Calculated properties

Formula, Symmetry, Method, Result
trigonal barium zinc tantalum oxide Ba7ZnTa32O88, P312, r2SCAN meta-GGA, cell volume V 1704 Å³; number of atoms in the cell 128
Fr3CsBr4Cl4, Amm2, HSE06 hybrid DFT, cell volume V 1097 Å³; number of formula units Z 2; volume per atom 45.71 Å³
trigonal bismuth gold selenide BiAuSe2, P-3m1, HSEsol, cell volume V (4 atoms) 95.92 Å³; volume per atom 23.98 Å³
hexagonal scandium cobalt silicide ScCoSi, P-62m, r2SCAN meta-GGA, cell volume V (Z = 3) 129.3 Å³; volume per atom 14.37 Å³
MgLi2SbS4, I-42m, vdW-DF3-opt1, cell volume V (Z = 2) 358.8 Å³
hcp Cd, -, rSCAN, cell volume V 43.58 Å³; number of atoms in the cell 2; volume per atom 21.79 Å³
orthorhombic thallium tantalum oxide TlTaO4, Cmc21, GGA-PBE, cell volume V 344.8 Å³; number of atoms in the cell 24
tetragonal ruthenium nickel germanide RuNiGe2, P4/mmm, PET-OMat-S (machine-learned potential), cell volume V 54.18 Å³; number of formula units Z 1
cubic molybdenum cobalt silicide MoCoSi, F-43m, GGA-PBE, cell volume V 171.0 Å³; number of atoms in the cell 12; volume per atom 14.25 Å³
monoclinic NbMo3 intermetallic, P2/m, GGA-PBEsol, cell volume V (4 atoms) 63.18 Å³
cubic potassium rubidium telluride KRbTe, F-43m, HSE06 hybrid DFT, cell volume V (Z = 4) 590.6 Å³
tetragonal Pt3Ga intermetallic, I4/mcm, GGA-PBE, cell volume V 245.7 Å³; number of formula units Z 4
monoclinic Cl5 Cr1 Na2 O1, Cm, r2SCAN meta-GGA, cell volume V (18 atoms) 425.4 Å³
orthorhombic zirconium aluminum germanide ZrAl2Ge, Pmm2, GGA-PBE, cell volume V 72.71 Å³; number of formula units Z 1
NaGdF4, P1, r2SCAN meta-GGA, cell volume V (Z = 3) 225.0 Å³
CoB, Cmcm, HSE06 hybrid DFT, cell volume V (Z = 4) 60.00 Å³; volume per atom 7.500 Å³